## monoclinic BaSc2Si3O10 (space group P2_1/m)
r²SCAN results
centroid of the Ba-projected phonon DOS: 101 cm^-1
centroid of the Sc-projected phonon DOS: 281 cm^-1
centroid of the Si-projected phonon DOS: 591 cm^-1
centroid of the O-projected phonon DOS: 494 cm^-1